- gadolinium aluminate perovskite (space group Pnma): r2SCAN meta-GGA rms displacement at 298 K (O, a) 0.070 Å, rms displacement at 298 K (O, b) 0.068 Å, rms displacement at 298 K (O, c) 0.067 Å